| compound | symmetry | functional | result |
|---|---|---|---|
| Cu₂RbCs₃AsP | Pm | r²SCAN | unit cell volume 265.0 Å³; number of formula units Z 1; volume per atom 33.12 Å³ |
| MnSb₃C₈N₈H₂₀F₂₄ | P1 | r²SCAN+rVV10 | unit cell volume (64 atoms) 665.0 Å³; volume per atom 10.39 Å³ |
| Cs2SCl2Br4 | I4/mmm | HSE | unit cell volume 624.8 Å³; number of atoms in the cell 18 |
| MoO₃·H₂O | P1 | r²SCAN+D4 | unit cell volume 142.5 Å³; number of formula units Z 2; volume per atom 10.18 Å³ |